Calculated properties

Compound, Symmetry, Functional, D(EF) [per eV per atom]
Ga3RuHf2, P63/mmc, DFT-r2SCAN, 0.59
Zn11AuMg, C2/m, DFT-r2SCAN, 0.28
Nb5Hf, Cmmm, DFT-r2SCAN, 1.50
AlWTi2, Fm-3m, DFT-r2SCAN, 0.73
NiSbS, P213, DFT-r2SCAN, 0.40
ZnNi2Ca8, Cm, DFT-r2SCAN, 0.75
PdIr4Ta5, P4/mmm, DFT-r2SCAN, 0.69
Y5HgSe4, I4/m, r²SCAN+rVV10, 0.32
Bi2La2Sr, P4/mbm, r²SCAN+rVV10, 0.29
Zr2CrCo3, R-3m, DFT-r2SCAN, 0.76
CuYSbO, P4/nmm, DFT-r2SCAN, 0.19
Ca3Au8Bi, R3m, DFT-r2SCAN, 0.34